DFT results

Compound; Space group; Functional; Refractive index extrapolated to infinite wavelength; Optical permittivity ε_opt; Index of refraction at 589 nm; Δn(λ → ∞); Optical anisotropy Δn (589 nm); Abbe value
KCa2YBr8; P2/m; r2SCAN+rVV10 shifted to the HSE06 gap; 1.77; 3.14; 1.81; 0.027; 0.029; 31